Calculated properties

At the DFT-r2SCAN level, cubic YPdPt<sub>4</sub> [F-43m] shows an energy above hull (E<sub>hull</sub>) of 0.0 meV/atom, a cohesive energy E<sub>c</sub> of 5.91 eV atom⁻¹, a Fermi-level density of states of 0.57 per eV per atom, a bare Sommerfeld coefficient of 7.98 mJ/(mol K²), a density of 15.49 g/cm³ and a ΔE<sub>f</sub> with SOC of -0.739 eV atom⁻¹. According to PBEsol+DMFT, a cubic MgTiZn<sub>2</sub>(110) slab [Fm-3m] (4.5 Å thick) has a Sommerfeld parameter γ of 14.656 mJ/(mol K²). At the DFT-r2SCAN level, tetragonal Ni<sub>2</sub>Zr<sub>3</sub>B<sub>2</sub>N<sub>3</sub> [I4/mmm] shows an energy above hull (E<sub>hull</sub>) of 51 meV/atom, a cohesive energy E<sub>c</sub> of 6.60 eV atom⁻¹, a Fermi-level density of states of 0.28 per eV per atom, a bare Sommerfeld coefficient of 6.7 mJ/(mol K²) and a density of 7.10 g/cm³. At the DFT-r2SCAN level, tetragonal TiTaIrPt [I-4m2] shows an energy above hull (E<sub>hull</sub>) of 50 meV/atom, a cohesive energy E<sub>c</sub> of 7.16 eV atom⁻¹, a Fermi-level density of states of 0.78 per eV per atom, a bare Sommerfeld coefficient of 7.32 mJ/(mol K²), a density of 16.48 g/cm³ and a ΔE<sub>f</sub> with SOC of -0.793 eV atom⁻¹. According to PBEsol+DMFT, tetragonal Pd<sub>4</sub>Au<sub>3</sub>Al [I4/mmm] (at the lattice parameters of Pd<sub>4</sub>Zn<sub>3</sub>Al) has a Sommerfeld parameter γ of 3.800 mJ/(mol K²). At the r2SCAN+U, quasi-harmonic to first order, at constant pressure, with the electrons' part, if any level, monoclinic Mg<sub>9</sub>Fe<sub>3</sub>Al<sub>8</sub>Si<sub>12</sub>O<sub>48</sub> [C2] shows a heat capacity at constant pressure at 300 K (r2SCAN+U) of 1344 J/(mol K). According to PBEsol+DMFT, tetragonal RuPtNi<sub>2</sub>Ge<sub>2</sub> [P4mm] has a Sommerfeld parameter γ of 15.384 mJ/(mol K²). According to DFT-r2SCAN, FeAsS [P21/c] has a S<sub>vib</sub> at 50 K of 1.8 J/(mol K), a S<sub>vib</sub> at 100 K of 11.7 J/(mol K), a S<sub>vib</sub> at 200 K of 39.3 J/(mol K), a S<sub>vib</sub> at 298 K of 62.7 J/(mol K), a S<sub>vib</sub> at 600 K of 110.4 J/(mol K) and a S<sub>vib</sub> at 1000 K of 147.6 J/(mol K). Experimentally, FeAsS (P21/c) has a standard entropy of 68.5 J/(mol K) (arsenopyrite, 298 K). At the PBEsol+DMFT level, orthorhombic Cu<sub>2</sub>PbS<sub>2</sub>Te [Imm2] shows a Sommerfeld parameter γ of 11.574 mJ/(mol K²). According to PBEsol+DMFT, hexagonal Y<sub>2</sub>Ni<sub>2</sub>Te [P-6m2] ((0001)-plane biaxial strain: +1%) has a Sommerfeld parameter γ of 11.825 mJ/(mol K²). At the PBEsol+DMFT level, alpha-Cr shows a Sommerfeld parameter γ of 1.912 mJ/(mol K²). Experimentally, Cr (Im-3m) has a Sommerfeld coefficient of 1.4 mJ/(mol K²) (bcc). According to DFT-r2SCAN, orthorhombic MgCoIn<sub>2</sub> [Imm2] has an energy above hull (E<sub>hull</sub>) of 130 meV/atom, a cohesive energy E<sub>c</sub> of 2.76 eV atom⁻¹, a Fermi-level density of states of 0.46 per eV per atom, a bare Sommerfeld coefficient of 4.32 mJ/(mol K²) and a density of 6.35 g/cm³. According to PBEsol+DMFT, L12 TiAl<sub>3</sub> [Pm-3m] ((001)-plane biaxial strain: -1.5%) has a Sommerfeld parameter γ of 5.812 mJ/(mol K²). At the DFT-r2SCAN level, orthorhombic Hf<sub>3</sub>Co<sub>2</sub>Ir [Cmmm] shows an energy above hull (E<sub>hull</sub>) of 0.0 meV/atom, a cohesive energy E<sub>c</sub> of 6.58 eV atom⁻¹, a Fermi-level density of states of 0.47 per eV per atom, a bare Sommerfeld coefficient of 6.66 mJ/(mol K²), a density of 14.17 g/cm³ and a ΔE<sub>f</sub> with SOC of -0.646 eV atom⁻¹. According to r2SCAN+rVV10, a-Sn<sub>14.5</sub>Al<sub>11.5</sub>Ga<sub>11.1</sub>O<sub>62.9</sub> (remark: a learned potential made the glass) has a vibrational entropy S<sub>vib</sub> at 300 K of 2.09 k_B per atom and a zero-point energy (ZPE) of 76.1 meV/atom. At the r2SCAN+rVV10, harmonic level, cubic NF<sub>3</sub> [P2<sub>1</sub>3] shows a r2SCAN ratio of the top to the bottom of the first phonon gap (1 if gapless) of 5.36, a r2SCAN-calculated energy of zero-point motion of 72.6 meV/atom and a harmonic vibrational entropy at 298 K from r2SCAN of 133.2 J/(mol K). According to DFT-r2SCAN, monoclinic Cu<sub>2</sub>AgAu [Cm] has an energy above hull (E<sub>hull</sub>) of 67 meV/atom, a cohesive energy E<sub>c</sub> of 3.50 eV atom⁻¹, a Fermi-level density of states of 0.29 per eV per atom, a bare Sommerfeld coefficient of 2.72 mJ/(mol K²), a density of 12.42 g/cm³ and a ΔE<sub>f</sub> with SOC of 0.012 eV atom⁻¹. According to DFT-r2SCAN, Pd8SiP2 [C2/m] has an energy above hull (E<sub>hull</sub>) of 42 meV/atom, a cohesive energy E<sub>c</sub> of 4.54 eV atom⁻¹, a Fermi-level density of states of 0.35 per eV per atom, a bare Sommerfeld coefficient of 9.1 mJ/(mol K²) and a density of 9.88 g/cm³. At the PBEsol, quasi-harmonic to first order, at constant pressure, with the electrons' part, if any level, CrB2 [R-3m] shows a C<sub>p</sub> at 300 K (PBEsol) of 46.2 J/(mol K). When CrB2 (P6/mmm) is measured, the heat capacity is 12.809 cal/(mol K) (298 K). According to r2SCAN+rVV10, monoclinic La<sub>2</sub>Cl<sub>5</sub> [P2<sub>1</sub>/m] has a S<sub>vib</sub> at 50 K of 28.7 J/(mol K), a S<sub>vib</sub> at 100 K of 88.9 J/(mol K), a S<sub>vib</sub> at 200 K of 185.5 J/(mol K), a S<sub>vib</sub> at 298 K of 249.9 J/(mol K), a S<sub>vib</sub> at 600 K of 368.9 J/(mol K) and a S<sub>vib</sub> at 1000 K of 457.8 J/(mol K). According to PBEsol+DMFT, Fe<sub>2</sub>AlB<sub>2</sub> MAB phase (+1.8% shear, axes [100] and [001]) has a Sommerfeld parameter γ of 26.230 mJ/(mol K²). At the PET-MAD, harmonic, at constant volume, on a structure that the potential relaxed and DFT didn't level, orthorhombic NiCu<sub>6</sub>Sn [Pmmn] shows a harmonic vibrational heat capacity at T = 298 K using a machine-learning force field (MLFF) of 188.8 J/(mol K). According to DFT-r2SCAN, tetragonal Mg<sub>2</sub>Ru<sub>5</sub>GeSi<sub>2</sub> [P4/mbm] has an energy above hull (E<sub>hull</sub>) of 53 meV/atom, a cohesive energy E<sub>c</sub> of 5.19 eV atom⁻¹, a Fermi-level density of states of 0.45 per eV per atom, a bare Sommerfeld coefficient of 10.7 mJ/(mol K²) and a density of 7.83 g/cm³. According to PBEsol+DMFT, the (110) surface of Fe4GaAl5 [P4/mmm] (6.2 Å film) has a Sommerfeld parameter γ of 137.4 mJ/(mol K²).